DFT results

1. tetragonal CdZnGe2P4 (I-4, no. 82): r²SCAN position of the strongest Raman peak 308 cm⁻¹, percentage contribution of the strongest mode to the total integrated Raman intensity 29, absolute Raman scattering efficiency of the strongest line 2300 ×10⁻⁹ per cm per sr, total Raman efficiency S_tot 8000 ×10⁻⁹ per cm per sr, average electronic contribution to the dielectric constant 10.80
2. rhombohedral CaMg3(CO3)4 (R32, no. 155): r²SCAN position of the strongest Raman peak 1130 cm⁻¹, percentage contribution of the strongest mode to the total integrated Raman intensity 45, absolute Raman scattering efficiency of the strongest line 36 ×10⁻⁹ per cm per sr, total Raman efficiency S_tot 80 ×10⁻⁹ per cm per sr, average electronic contribution to the dielectric constant 2.64
3. C2H2CaO4 (P43212): r2SCAN+rVV10 and r2SCAN position of the strongest Raman peak 108 cm⁻¹, percentage contribution of the strongest mode to the total integrated Raman intensity 23, absolute Raman scattering efficiency of the strongest line 89 ×10⁻⁹ per cm per sr, total Raman efficiency S_tot 380 ×10⁻⁹ per cm per sr, average electronic contribution to the dielectric constant 2.43